Calculated properties

Crystal, Space group, Functional, Result
W3Se4STe, P1, r2SCAN+D3(BJ), volume of the unit cell (9 atoms) 189.2 Å³
RbPH2S4, Fdd2, r2SCAN+rVV10, unit cell volume 1512 Å³; number of atoms in the cell 64
Sc4GaGeC2, P-6m2, r2SCAN, unit cell volume 135.6 Å³; number of atoms in the cell 8
BaNi2Zn, R-3m, r2SCAN, "cell volume V (hexagonal axes, Z = 3) 247.4 Å³"
TiP2O6F2, P-3, HSE06+D3, unit cell volume (11 atoms) 143.4 Å³; volume per atom 13.04 Å³
MgCu2SnTe3Se, Cm, r2SCAN0, volume of the conventional unit cell 452.0 Å³; number of formula units Z 2
Ac(CN2)Cl, P21/m, r2SCAN, unit cell volume (10 atoms) 173.9 Å³
RbNaMg2F6, Cmcm, r2SCAN, unit cell volume 504.0 Å³; number of atoms in the cell 40
ordered Mg0.5Hg0.5Se, I-42d, r2SCANh, cell volume V 441.8 Å³; number of atoms in the cell 16
InS (indium sulfide), R-3m, LDA, "unit cell volume (hexagonal axes, 12 atoms) 302.9 Å³; volume per atom 25.24 Å³"
ZrTiCr2Ge2 (zirconium titanium chromium germanide), P-62m, r2SCAN, unit cell volume 288.4 Å³; number of formula units Z 3; volume per atom 16.02 Å³
BaZnSi (barium zinc silicide), P6_3/mmc, r2SCAN, unit cell volume (Z = 2) 161.0 Å³; volume per atom 26.84 Å³
Bi2RuAlO6 (bismuth ruthenium aluminum oxide), P4/mmm, PET-OMat-S (machine-learned potential), cell volume V 117.5 Å³; number of formula units Z 1; volume per atom 11.75 Å³
InGa2Ge3 (indium gallium germanide), P3m1, r2SCAN, volume of the conventional unit cell 1626 Å³; number of atoms in the cell 72
ordered GaSb0.5As1.5, P3m1, r2SCAN+rVV10, conventional cell volume (78 atoms) 1844 Å³; volume per atom 23.64 Å³
SnPb3Se4 (tin lead selenide), Pm-3m, LDA, unit cell volume (8 atoms) 213.1 Å³